First-principles data

AlZnNiCo in F-43m, cubic; r2SCAN; cell volume per atom: 11.7 Å^3/atom
MgSr3O in Pm-3m, cubic; r2SCAN+rVV10; bare conduction-electron plasma energy Ep: 3.08 eV; energy of the lowest plasmon mode: 4.23 eV; photon-energy span of the clear window above the plasmon: 0.00 eV; solar energy absorption of an opaque layer: 53 %; VLT (10 nm film): 48 %; mean interband ε″ (800–2500 nm): 12
Sc2SiGe in Amm2, +1.12% shear strain between [010] and [001]; HSE06; lowest zone-center optical phonon frequency (negative if imaginary): 153.0 1/cm
bismuth telluride in R3m, rhombohedral, at 300 K; r2SCAN+rVV10; ω at 50% κph accumulation (100 nm grains): 31 1/cm; ω at 90% κph accumulation (100 nm grains): 102 1/cm